compound, space group, functional, result
Fe₃PtPdNi, No. 6, PBEsol, cell volume 75.02 Å³; number of atoms in the cell 6; volume per atom 12.50 Å³
LaNiGa2Al4, P4/mmm, r2SCAN, cell volume 143.7 Å³; number of atoms in the cell 8; volume per atom 17.96 Å³
PrCuO3, Pnma, r2SCAN+U, cell volume (20 atoms) 250.6 Å³
ordered Ga₀.₅Al₀.₅Sb, No. 31, PBEsol, cell volume (8 atoms) 231.7 Å³